Calculated properties

Crystal & Symmetry & Theory & Result \\
\hline
MnS2 & P63mc & optPBE-vdW & volume of the conventional unit cell (Z = 2) 113.1 Å³ \\
RbSbO2 & C2/c & AM05 & volume of the conventional unit cell 342.4 Å³; number of atoms in the cell 16 \\